{"compound": "tetragonal AuAlSe2", "space_group": "P42/m", "system": "300 K", "method": "r2SCAN+rVV10", "a-axis lattice thermal conductivity of a single 100 nm grain [W m⁻¹ K⁻¹]": 1.1, "phonon thermal conductivity in the b direction inside one 100 nm grain [W m⁻¹ K⁻¹]": 1.1, "grain-interior phonon thermal conductivity parallel to c at 100 nm grain size [W m⁻¹ K⁻¹]": 3.1}
{"compound": "orthorhombic PtGeSe", "space_group": "Pca21", "system": "300 K", "method": "r2SCAN", "a-axis lattice thermal conductivity of a single 100 nm grain [W m⁻¹ K⁻¹]": 7.4, "phonon thermal conductivity in the b direction inside one 100 nm grain [W m⁻¹ K⁻¹]": 5.7, "grain-interior phonon thermal conductivity parallel to c at 100 nm grain size [W m⁻¹ K⁻¹]": 8.0}
{"compound": "monoclinic Ag2TeO4", "space_group": "C2/m", "system": "300 K", "method": "r2SCAN", "a-axis lattice thermal conductivity of a single 100 nm grain [W m⁻¹ K⁻¹]": 2.6, "phonon thermal conductivity in the b direction inside one 100 nm grain [W m⁻¹ K⁻¹]": 6.8, "grain-interior phonon thermal conductivity parallel to c at 100 nm grain size [W m⁻¹ K⁻¹]": 1.8}
{"compound": "tetragonal MgCoCr4O8", "space_group": "I-4m2", "system": "300 K", "method": "r2SCAN+U", "a-axis lattice thermal conductivity of a single 100 nm grain [W m⁻¹ K⁻¹]": 17, "phonon thermal conductivity in the b direction inside one 100 nm grain [W m⁻¹ K⁻¹]": 17, "grain-interior phonon thermal conductivity parallel to c at 100 nm grain size [W m⁻¹ K⁻¹]": 15}
{"compound": "Ca3AlAs3", "space_group": "Pnma", "system": "at 300 K", "method": "r2SCAN", "a-axis lattice thermal conductivity of a single 100 nm grain [W m⁻¹ K⁻¹]": 1.4, "phonon thermal conductivity in the b direction inside one 100 nm grain [W m⁻¹ K⁻¹]": 2.9, "grain-interior phonon thermal conductivity parallel to c at 100 nm grain size [W m⁻¹ K⁻¹]": 1.2}
{"compound": "tetragonal BaSr2CaSb2O", "space_group": "I4mm", "system": "600 K", "method": "r2SCAN+rVV10", "a-axis lattice thermal conductivity of a single 100 nm grain [W m⁻¹ K⁻¹]": 1.1, "phonon thermal conductivity in the b direction inside one 100 nm grain [W m⁻¹ K⁻¹]": 1.1, "grain-interior phonon thermal conductivity parallel to c at 100 nm grain size [W m⁻¹ K⁻¹]": 0.43}
{"compound": "orthorhombic BaSrSi", "space_group": "Pnma", "system": "300 K", "method": "r2SCAN", "a-axis lattice thermal conductivity of a single 100 nm grain [W m⁻¹ K⁻¹]": 0.95, "phonon thermal conductivity in the b direction inside one 100 nm grain [W m⁻¹ K⁻¹]": 1.0, "grain-interior phonon thermal conductivity parallel to c at 100 nm grain size [W m⁻¹ K⁻¹]": 0.87}
{"compound": "orthorhombic HoSeF", "space_group": "Pnma", "system": "300 K", "method": "r2SCAN", "a-axis lattice thermal conductivity of a single 100 nm grain [W m⁻¹ K⁻¹]": 2.1, "phonon thermal conductivity in the b direction inside one 100 nm grain [W m⁻¹ K⁻¹]": 5.0, "grain-interior phonon thermal conductivity parallel to c at 100 nm grain size [W m⁻¹ K⁻¹]": 2.4}